Simulation summary

Task: estimate the r²SCAN result for the Co-Ir compound CoIr5 (space group No. 189).
Answer: states at Fermi level with spin-orbit coupling 0.89 per eV per atom and cohesive energy with spin-orbit coupling 6.03 eV/atom

Task: estimate the r²SCAN result for the Eu-Th-Pd compound EuThPd2 (space group No. 11).
Answer: states at Fermi level with spin-orbit coupling 0.95 per eV per atom

Q: What does r2SCAN+rVV10 give for the nickel platinum telluride NiPtTe3 (space group No. 166)?
A: The states at Fermi level with spin-orbit coupling is 0.38 per eV per atom.

Task: estimate the r2SCAN+rVV10 result for the hafnium titanium selenide HfTi2Se6 (space group No. 162).
Answer: states at Fermi level with spin-orbit coupling 0.10 per eV per atom